DFT results

Calculations on Sn on Zn's site in amorphous InGaZnO4 (mean over sites) with r²SCAN (remark: the same calculation in HSE06 failed its lab check; a learned potential made the glass) yield a transition level above valence band (+2/0) of 1.80 eV. With r2SCAN+U, we obtain for a BaCoO₂(01-11) slab (No. 152) (terminated by a half-occupied layer of O over a half-occupied layer of Ba, a half-occupied layer of O and Co, from the bulk band edges) a surface electron affinity of 1.63 eV. With r²SCAN, we obtain for Sc₆Cu₅Ag (No. 65) a states at the Fermi level of 0.64 per eV per atom. With r2SCAN+rVV10, we obtain for double perovskite caesium sodium bismuth chloride an energy above hull of 0.0 meV/atom, a cohesive energy of 3.25 eV/atom, a density of 3.78 g/cm³ and a formation energy with spin-orbit coupling of -1.894 eV/atom. Calculations on CrPd₃Au₄ (No. 71) with r²SCAN yield a mean Bader charge (Cr) of 1.04 e, a mean Bader charge (Pd) of -0.14 e and a mean Bader charge (Au) of -0.16 e. With r2SCAN+rVV10, we obtain for V (110) [Im-3m] on WSe₂ (0001) [P6₃/mmc] (remark: this method failed a lab check: work of separation) a work of separation of 1.44 J/m². With LDA, we obtain for a neutral H interstitial in PdAu3 (Pmm2) (32-atom cell) a density of states within about 0.4 eV of the Fermi level of 0.344 states/eV per atom. Calculations on ScAl3N4 (Cm) with r²SCAN yield a largest Pockels coefficient of 2.08 pm/V, a largest n3r of 21.9 pm/V and a largest n3r over the permittivity along the field of 2.36 pm/V. With LDA, we obtain for VNbC2 (R-3m) a density of states within about 0.2 eV of the Fermi level of 0.429 states/eV per atom and a mean Fermi velocity of 4.914 10⁵ m/s. With r²SCAN, we obtain for Ba₂Pt₃Zn₆ (No. 189) a field gradient Vzz (Ba) of -1.87 ×10²¹ V/m², a field gradient's asymmetry (Ba) of 0.00, a quadrupole coupling size (Ba) of 10.7 MHz and a highest NQR line (Ba) of 5.34 MHz. Calculations on La₃Au₄Ga₇ (No. 12) with r²SCAN yield a plasma frequency of 3.51 eV, a rms Fermi velocity of 5.19 ×10⁵ m/s, a resistivity times mean free path of 22.1 ×10⁻¹⁶ Ω m², a lowest plasma frequency of 2.91 eV, a highest plasma frequency of 4.01 eV and a resistivity times mean free path along best axis of 16.1 ×10⁻¹⁶ Ω m². With r2SCAN+rVV10, we obtain for TlHgRuCl₆ (No. 5) a mean Bader basin volume (Tl) of 29.8 Å³, a mean Bader basin volume (Hg) of 21.5 Å³, a mean Bader basin volume (Ru) of 13.3 Å³ and a mean Bader basin volume (Cl) of 28.4 Å³. With r2SCAN+rVV10 with HSE06 band edges, we obtain for Mg on In's site in BiIn2GaS6 (P21/m) (site 2e at 0.24 0.25 0.78, in the growth that favours it most) (remark: further charges may be stable) a formation energy with Fermi level in mid gap of 0.20 eV. With r2SCAN+rVV10, averaged at 300 K, we obtain for Li₂TiCl₆ (No. 162) a mean hole mass of 1.56 mₑ. With r²SCAN, we obtain for an Y₁₀RhAl₃(10-10) slab (No. 194) (terminated by a half-occupied layer of Y over Y) an outer atoms move out from slab middle (Y) of 0.07 Å. Calculations on C10Cl8 (P21/c) with PET-MAD-S 1.6+D3(BJ) (machine-learned potential) yield an energy of formation of -0.08 eV/atom. With r²SCAN, we obtain for Sc2CrRu5B2 (P4/mbm) an electrons per atom (filled shells, Sc 3d) of 1.8, a band centre from the Fermi level (filled shells, Sc 3d) of -2.26 eV, an electrons per atom (filled shells, Cr 3d) of 5.0, a band centre from the Fermi level (filled shells, Cr 3d) of -2.48 eV, an electrons per atom (filled shells, Ru 4d) of 7.3 and a band centre from the Fermi level (filled shells, Ru 4d) of -2.65 eV. With r2SCAN+U, we obtain for Sr(VO)2(AsO4)2 (P212121) an elastic constant (C11) of 142 GPa, an elastic constant (C12) of 56.2 GPa, an elastic constant (C13) of 50.9 GPa, an elastic constant (C22) of 162 GPa, an elastic constant (C23) of 45.9 GPa and an elastic constant (C33) of 169 GPa. With LDA, we obtain for Tl₂SBr₆ (No. 225) a bulk modulus of 29 GPa. With HSE06, we obtain for TiNH (No. 216) (shear strain of +3% between the [001] and [110] directions) a calculated smallest direct gap of 1.549 eV, an energy relative to the unstrained cell of 0.135 meV/atom and a shear stress of 0.729 GPa. Calculations on Cs₃VO₃Se (No. 11) with r2SCAN+rVV10 shifted to the HSE06 gap yield a refractive index at long wavelengths of 1.90, an electronic permittivity of 3.62, a refractive index at 589 nm of 1.96, a birefringence at long wavelengths of 0.073, a birefringence at 589 nm of 0.110 and a Abbe number of 20. Calculations on Rb2NaBi (P63/mmc) with PBEsol yield a calculated band gap of 0.00 eV. With r²SCAN, we obtain for LaAuH (No. 129) a field gradient Vzz (La) of 0.66 ×10²¹ V/m², a field gradient's asymmetry (La) of 0.00, a quadrupole coupling size (La) of 3.30 MHz, a highest NQR line (La) of 0.708 MHz and a field gradient Vzz (H) of 0.01 ×10²¹ V/m². With r²SCAN, we obtain for LaYS₂F₂ (No. 99) (remark: signs depend on the cell's orientation) a piezoelectric stress coefficient (e15) of 0.14 C/m², a piezoelectric stress coefficient (e31) of 0.22 C/m² and a piezoelectric stress coefficient (e33) of 0.01 C/m². Calculations on ordered Cs₀.₂₅K₀.₂₅Rb₀.₅NaTe (No. 107) with r2SCAN+D4 yield a lowest optical phonon at the zone centre (negative if imaginary) of 45.32 cm⁻¹, a mean electronic relative permittivity of 3.888, a long-wavelength refractive index (mean over directions) of 1.972 and a birefringence (extraordinary less ordinary index) of -0.016. With r²SCAN, we obtain for α-Ga₂O₃ (0001) contacted by HfN an interface energy of -2.19 J/m². With r²SCAN, we obtain for MgCrPuO6 (P21/c) a volume of 11.9 Å³/atom. Calculations on Hg₂MnTa₂Se₆ (No. 12) with r2SCAN+rVV10 yield an energy of formation of -0.62 eV/atom. With r2SCAN+rVV10, we obtain for EuMg₂Bi₂ (No. 164) a shear modulus of 27.1 GPa, a Young's modulus of 66.1 GPa, a Poisson ratio of 0.22, a density of 6.67 g/cm³, a hydrostatic bulk modulus of 39.4 GPa and a universal anisotropy index of 0.28. With HSE06 + SOC, we obtain for SrMg₅Sb₄ (No. 164) a undoped carriers of each sign (600 K) of 4.9e+16 per cm³ and a undoped carriers of each sign (900 K) of 9.3e+17 per cm³. With r²SCAN, we obtain for CoCr₂Te₄ (No. 12) an electrons per atom (filled shells, Te 5p) of 4.4 and a band centre from the Fermi level (filled shells, Te 5p) of -3.17 eV. With r2SCAN with HSE06 band edges, we obtain for As on Se's site in Be2TeSe (I-42d) an emission width at 300 K (electron capture at charge 0) of 0.28 eV.